{"formula": "cubic Sr6SnO8", "sg": "Fm-3m, No. 225", "xc": "GGA-PBEsol", "bulk modulus B [GPa]": 91}
{"formula": "orthorhombic V2W3Cr", "sg": "Cmmm, No. 65", "xc": "r2SCAN meta-GGA", "ħω_p (intraband, unscreened) [eV]": 6.51, "minimum principal-axis bare plasma energy ħω_p,min [eV]": 6.26, "lowest-energy plasmon [eV]": 12.28, "percentage of solar radiation absorbed by an opaque slab [%]": 36, "fraction of daylight transmitted by a 10-nm-thick film [%]": 16, "spectral width of the indefinite-permittivity range [eV]": 0.00}